Calculated properties

Within r2SCAN+rVV10, C6H8Ag5N3O11S2 (C2/m) is found to have a calculated band gap of 2.4 eV.
Within r2SCAN+rVV10, CuSnGeTe3 (P21/m) is found to have a calculated band gap of 0.0 eV.
potassium barium oxide (KBa3O2) (Cmcm) was studied in r2SCAN, where its calculated band gap equals 0.0 eV.
SmMn(SeO3)2Cl (P-1) was studied in HSE06 (remark: 4f levels left out), where its calculated band gap equals 4.8 eV.